Simulation summary

## InNbB2O6 (Pmn21)
DFT (r2SCAN) results
strongest Raman line: 693 cm-1
strongest Raman line percent of area: 45
strongest Raman line efficiency: 900 ×10⁻⁹ per cm per sr
total Raman efficiency: 2000 ×10⁻⁹ per cm per sr
mean electronic permittivity: 3.95

## Sn(100) bonded to LaOBr(001) (matlockite type)
r2SCAN+rVV10 results
remark: this method failed a lab check: a work of adhesion's change between two substrates
work of separation: 0.29 J/m²
work of adhesion (at most twice the metal's surface energy): 0.29 J/m²
contact angle: 121 degrees

## Na2SrPuO4 (P2/m)
r2SCAN shifted to the HSE06 gap results
onset of direct absorption at 1 per μm: 3.49 eV
calculated onset above band gap: 0.15 eV
onset of direct absorption at 10 per μm: 5.36 eV
direct absorption at 589 nm: 0.00 per μm
efficiency of an ideal solar cell 0.5 μm thick by direct absorption: 1.2 %

## K₂PaTe₃O₁₂ (R-3m)
DFT (r2SCAN) results
nearest neighbours (Te–O): 1.94 Å
nearest neighbours (Pa–O): 2.16 Å
nearest neighbours (K–O): 3.05 Å